First-principles data

Compound	Symmetry	Functional	Lattice strain on going from bulk to free-standing monolayer [%]	Bulk layer spacing d [angstrom]	Nearest atom-pair distance across the interlayer gap [angstrom]
DyErGeCl2	#156	r2SCAN+rVV10	-0.2	9.10	3.67
Mo3SeBr7	#156	r2SCAN+U+rVV10	0.0	6.13	3.78
CuNiTe2	P-4m2	r2SCAN+rVV10	-3.5	6.04	3.75
Y4PS	#12	r2SCAN+rVV10	-0.7	6.26	3.76